When Ti3Si4 (Cmcm) is calculated with r²SCAN, the real part of the relative permittivity at 633 nm is 2.7 and the optical dielectric constant (imaginary part, 633 nm) is 23.
We ran r²SCAN on Sr2Au4SnGe3 (P-4m2) and found that its real part of the relative permittivity at 633 nm is -3.4 and its optical dielectric constant (imaginary part, 633 nm) is 11.
When Pd4 Y1 (Imma) is calculated with r²SCAN, the real part of the relative permittivity at 633 nm is 0.21 and the optical dielectric constant (imaginary part, 633 nm) is 21.
When Cu1 Ir2 Sr2 (Immm) is calculated with r²SCAN, the real part of the relative permittivity at 633 nm is 0.65 and the optical dielectric constant (imaginary part, 633 nm) is 11.
We ran r²SCAN on Co1 Zn1 Zr6 (I4/mmm) and found that its real part of the relative permittivity at 633 nm is -4.4 and its optical dielectric constant (imaginary part, 633 nm) is 23.
We ran r²SCAN on Ru3 Tc1 (P63/mmc) and found that its real part of the relative permittivity at 633 nm is 19 and its optical dielectric constant (imaginary part, 633 nm) is 49.
When Ca2 Ge3 Mg1 Pt2 (Cm) is calculated with r²SCAN, the real part of the relative permittivity at 633 nm is 0.46 and the optical dielectric constant (imaginary part, 633 nm) is 16.
We ran r²SCAN on In1 Sb2 Ti6 (P-62m) and found that its real part of the relative permittivity at 633 nm is -0.40 and its optical dielectric constant (imaginary part, 633 nm) is 15.
When Ge5 Sb1 Te4 (I4/mmm) is calculated with r²SCAN+rVV10, the real part of the relative permittivity at 633 nm is -37 and the optical dielectric constant (imaginary part, 633 nm) is 33.
When Au1 Nb1 (Cmme) is calculated with r²SCAN, the real part of the relative permittivity at 633 nm is -5.2 and the optical dielectric constant (imaginary part, 633 nm) is 21.
We ran r²SCAN on Cu2 Ga3 Pd1 (Pmc21) and found that its real part of the relative permittivity at 633 nm is -7.0 and its optical dielectric constant (imaginary part, 633 nm) is 24.
We ran r²SCAN on Ge4 La2 Pd3 Zn1 (P-4m2) and found that its real part of the relative permittivity at 633 nm is 1.9 and its optical dielectric constant (imaginary part, 633 nm) is 15.